{"compound": "1L WS2/Al(110) interface", "method": "r2SCAN+rVV10", "unrelaxed work of separation [J/m²]": 0.550, "spacing [Å]": 2.554, "work function of the contact [eV]": 3.991}
{"compound": "Ni2CuGa", "space_group": "P4/mmm, #123", "method": "r2SCAN", "resistivity times mean free path along worst axis [×10⁻¹⁶ Ω m²]": 21.2}